Calculated properties

According to r²SCANh, Nb12O29 (C2/m) has a volume of the conventional unit cell of 1146 Å³ and a number of formula units Z of 2.
According to GGA-PBEsol, HfTiO4 (I4_1/amd) has a volume of the conventional unit cell (24 atoms) of 287.3 Å³.
According to r²SCAN+rVV10, BaRh2Ga2 (I4/mmm) has a volume of the conventional unit cell of 202.4 Å³ and a number of atoms in the cell of 10.
According to HSE, Mn2Ti3AlS8 (R-3m) has a volume of the conventional unit cell (hexagonal axes, 42 atoms) of 824.7 Å³ and a volume per atom of 19.63 Å³.